First-principles data

* orthorhombic Ga₂SiO₄F₂ in Pnma, orthorhombic: r²SCAN one-dimensional rms displacement of Ga atoms at 298 K 0.061 angstrom, one-dimensional rms displacement of Si atoms at 298 K 0.054 angstrom, one-dimensional rms displacement of O atoms at 298 K 0.068 angstrom, one-dimensional rms displacement of F atoms at 298 K 0.089 angstrom
* triclinic KMnCl₃·2H₂O in P1̄, triclinic: r2SCAN+U effective DOS N_v (T = 300 K) 5.7e+20 cm⁻³, energy separation to the next valence band of the same spin 0.09 eV, energy separation between the spin-up and spin-down valence-band maxima 1.11 eV
* rhombohedral Mg₂Pd₄SnBi in R3̄m, rhombohedral: r²SCAN 4d-projected local density of states at the Fermi level per eV per palladium atom 0.21, 5s-projected local density of states at the Fermi level per eV per tin atom 0.098, 5p-projected local density of states at the Fermi level per eV per tin atom 0.57, 6s-projected local density of states at the Fermi level per eV per bismuth atom 0.056, 6p-projected local density of states at the Fermi level per eV per bismuth atom 0.47
* (001) tetragonal Sr₂La₃Cr₂Ti₂N₁₀ surface in I4/mmm, tetragonal: r²SCAN surface energy 0.74 J m⁻²
* LuNbO4 in P2/c: HSE06 theoretical energy gap 4.97 eV
* tetragonal CuMgO₂ in I4₁/amd, tetragonal: r²SCAN phonon cutoff frequency 638 cm^-1, highest zone-centre LO frequency 638 cm^-1, mean vibrational frequency 351 cm^-1, Debye temperature from the mean phonon frequency 674 K, largest phonon band gap 0 cm^-1, ZPE 65.4 meV/atom
* hexagonal Rh₂Zn₃Sn₂ in P6₃/mmc, hexagonal: r²SCAN resistivity × MFP, worst axis 19.2 ×10⁻¹⁶ Ω m²
* orthorhombic Cs₂InP in Amm2, orthorhombic: PET-MAD-S 1.6 (machine-learned potential) (remark: without LO-TO splitting) top zone-centre optical mode 246 cm^-1